First-principles data

Compound; Space group; System; Functional; Remark; Result
Si(100)–MoSi2 interface, with Bi segregation; -; -; DFT-r2SCAN; -; energy per unit interface area 1.85 J m⁻²
CaNi3(CO3)4; R32; -; r2SCAN+U; -; B0 129 GPa
FePt5; P-62m; -; r2SCAN+SOC; -; "MAE density -5.05 MJ/m³; magnetocrystalline energy -2.8 meV per magnetic atom; net spin magnetization 0.69 T"
LiScAlBiO6; R3; -; DFT-r2SCAN; -; "lattice parameter a 5.239 Å; unit cell dimension c 13.84 Å; theoretical density 5.815 g cm⁻³; ⟨dNN⟩ 1.971 Å; shortest Al nearest-neighbour distance 1.913 Å; longest Al–X distance (X = first-shell neighbor) 1.963 Å"
MnPd2; P4/mmm; -; DFT-r2SCAN; -; volume per atom 14.8 Å3/atom
MgGa2Te2Se2; P1; -; r2SCAN+rVV10 shifted to the HSE06 gap; -; "refractive index in the long-wavelength limit 2.64; electronic dielectric constant 6.98; index of refraction at 589 nm 2.92; Δn(λ → ∞) 0.066; Δn at 589 nm 0.131; lowest photon energy with direct absorption coefficient α_dir ≥ 1 μm⁻¹ 2.60 eV"
InGaBi2; C2/m; +2.4% biaxial strain in the (001) plane; DFT-r2SCAN; -; "density of states N(E) averaged over approximately EF ± 0.2 eV 0.370 states/eV per atom; strain-induced change in total energy 7.863 meV atom⁻¹; average in-plane stress (tensile positive) 1.717 GPa"
CoNi3Si4; Pm; -; DFT-r2SCAN; -; "elastic constant C11 321 GPa; elastic constant C12 190 GPa; elastic constant C13 96.6 GPa; elastic constant C22 223 GPa; elastic constant C23 156 GPa; elastic constant C33 287 GPa"
V2TiSiC4; P3m1; +0.75% uniaxial strain along [0001]; DFT-PBEsol; -; "density of states N(E) averaged over approximately EF ± 0.2 eV 0.529 states/eV per atom; strain-induced change in total energy 0.480 meV atom⁻¹; applied uniaxial stress (σ > 0 for tension) 1.738 GPa"
NiTiTe4; P-3m1; -; r2SCAN+rVV10; -; "theoretical density 6.77 g cm⁻³; signed distance to the hull of all other phases (positive above) 14 meV atom⁻¹; cohesive energy Ec 3.83 eV/atom; D(EF) 0.43 per eV per atom"
HfZrNi; Ima2; -; DFT-r2SCAN; -; "5d orbital population per Hf atom (occupied states) 3.1; Hf 5d-band center vs. EF (occupied states) -1.68 eV; 4d orbital population per Zr atom (occupied states) 3.2; Zr 4d-band center vs. EF (occupied states) -1.64 eV; 3d orbital population per Ni atom (occupied states) 8.8; Ni 3d-band center vs. EF (occupied states) -2.40 eV"
ScNi5; F-43m; +1.6% biaxial strain in the (111) plane; PET-OMAD-S (machine-learned potential); -; lowest optical phonon frequency at Γ (imaginary shown as negative) 96.26 cm^-1
(001)-oriented RuRh2 surface; I4/mmm; 11.3 Å film; DFT-r2SCAN; -; E_surf 2.52 J m⁻²
HfZrO4; P-1; -; DFT-r2SCAN; -; gravimetric heat capacity (T = 300 K) 0.342 J g⁻¹ K⁻¹
K2YbP4O12; I-4; -; DFT-r2SCAN; -; "effective mass of electrons in the (001) plane 0.55 mₑ; c-axis electron effective mass 0.61 mₑ"
RhZn6; Fm-3m; -; DFT-r2SCAN; -; "real part of the dielectric function at 633 nm -3.1; imaginary part of the dielectric constant at a wavelength of 633 nm 21"
CaInMo2O8; I-4; -; r2SCAN+U and HSE06; -; highest polar LO phonon frequency 864 cm^-1
YScO3; P6_3/mmc; electrons; r2SCAN+SOC; -; "thermoelectric power (TEP) at room temperature with doping of 1e+18 per cubic centimetre -632 μV/K; thermoelectric power (TEP) at room temperature with doping of 1e+19 per cubic centimetre -434 μV/K; thermoelectric power (TEP) at room temperature with doping of 1e+20 per cubic centimetre -237 μV/K; thermoelectric power (TEP) at room temperature with doping of 1e+21 per cubic centimetre -60 μV/K"
Rh2TaIn; I4/mmm; -; DFT-r2SCAN; -; "Rh 4d contribution to N(EF) in states per eV per Rh atom 0.41; Ta 5d contribution to N(EF) in states per eV per Ta atom 0.65; In 5s contribution to N(EF) in states per eV per In atom 0.003; In 5p contribution to N(EF) in states per eV per In atom 0.17"
baddeleyite (ZrO2); -; Ru(Zr); r2SCAN with HSE06 band edges; further charges may be stable; "(−2/−4) thermodynamic transition level above the valence band edge 4.83 eV; (−2/−4) thermodynamic transition level below the conduction band edge 0.37 eV"
Gd2Cu(SO4)2(TeO3)2; P-1; -; r2SCAN+U; -; "formation energy relative to the convex hull 0.0 meV atom⁻¹; theoretical density 5.34 g cm⁻³; formation energy with SOC -2.056 eV/atom"
Nb2Ru2SbAs; Pm; -; DFT-r2SCAN; -; "conduction-band density-of-states effective mass 0.40 mₑ; conduction band effective density of states Nc at room temperature 6.4e+18 cm⁻³; energy separation to the next conduction band 0.04 eV; hole effective mass 0.70 mₑ; DOS effective mass m*_DOS (holes) 1.0 mₑ; effective valence band density of states (300 K) 2.6e+19 cm⁻³"
YOI; R-3m; -; SevenNet-l3i5+D3(BJ) (machine-learned potential); -; volume per atom 23.1 Å3/atom
Hf4AgSi4; C2/m; -; DFT-r2SCAN; -; "mean net atomic charge of Hf from Bader analysis 1.42 e; mean net atomic charge of Ag from Bader analysis -0.79 e; mean net atomic charge of Si from Bader analysis -1.22 e"